Within r2SCAN+U+rVV10, CdI2-type vanadium(II) iodide (P-3m1, trigonal) is found to have a field gradient Vzz (V) of 0.22 ×10²¹ V/m², a field gradient's asymmetry (V) of 0.69, a quadrupole coupling size (V) of 0.277 MHz, a highest NQR line (V) of 0.056 MHz, a field gradient Vzz (I) of -6.54 ×10²¹ V/m² and a field gradient's asymmetry (I) of 0.04.
hexagonal Ni1 Pb3 Tm5 (P6$_{3}$/mcm, hexagonal) was studied in r2SCAN, where its field gradient Vzz (Ni) equals -2.31 ×10²¹ V/m², its field gradient's asymmetry (Ni) equals 0.00, its quadrupole coupling size (Ni) equals 9.07 MHz, its highest NQR line (Ni) equals 4.53 MHz, its field gradient Vzz (Pb) equals 28.9 ×10²¹ V/m² and its field gradient's asymmetry (Pb) equals 0.31.